Ni₂PtSe₆ (R3̄) by rVV10 => V/N 19.9 A^3/atom
Y₂CI₂ (R3̄m), nitrogen dopant on a carbon site, 1 in 7 by mBEEF (remark: doubtful: it includes the strain energy of another functional's geometry) => substitution energy -1.99 eV